{"compound": "MgZr2O5", "space_group": "Cmcm, no. 63", "method": "DFT (r2SCAN)", "unit cell volume [Å³]": 430.7, "number of atoms in the cell": 32, "volume per atom [Å³]": 13.46}
{"compound": "MnPtSi", "space_group": "Pnma, no. 62", "method": "DFT (r2SCAN)", "conventional cell volume (12 atoms) [Å³]": 173.8}
{"compound": "InGaSe2", "space_group": "R3m", "method": "PBE+D3(BJ)", "unit-cell volume (hexagonal axes) [Å³]": 320.5, "number of formula units Z": 3}
{"compound": "BaZn2Sb", "space_group": "P4mm, no. 99", "method": "DFT (r2SCAN)", "volume of the conventional unit cell [Å³]": 116.6, "number of formula units Z": 1}
{"compound": "BeCd2Hg2S5", "space_group": "P1, no. 1", "method": "SevenNet-0 (machine-learned potential)", "cell volume V (Z = 1) [Å³]": 235.5}
{"compound": "Ni2FeSbO6", "space_group": "R3, no. 146", "method": "r2SCAN+U", "volume of the conventional unit cell (hexagonal axes, Z = 3) [Å³]": 316.2}
{"compound": "IrAgCuAl5", "space_group": "P3m1, no. 156", "method": "DFT (PBEsol)", "volume of the unit cell [Å³]": 124.3, "number of formula units Z": 1, "volume per atom [Å³]": 15.53}
{"compound": "GaAlP2", "space_group": "P-4m2, no. 115", "method": "DFT (PBE)", "cell volume [Å³]": 83.63, "number of atoms in the cell": 4}
{"compound": "wurtz-stannite Li2CdSiS4", "method": "DFT (r2SCAN)", "unit-cell volume (Z = 2) [Å³]": 330.6, "volume per atom [Å³]": 20.66}
{"compound": "W6Mo", "space_group": "R-3, no. 148", "method": "GFN1-xTB (tight binding)", "cell volume V (hexagonal axes, 21 atoms) [Å³]": 362.2}
{"compound": "TaNb5N10", "space_group": "Cm, no. 8", "method": "DFT (r2SCAN)", "volume of the conventional unit cell (32 atoms) [Å³]": 410.6}
{"compound": "Ca3Au4Zn2", "space_group": "C2/m, no. 12", "method": "DFT (r2SCAN)", "unit cell volume (Z = 2) [Å³]": 394.0, "volume per atom [Å³]": 21.89}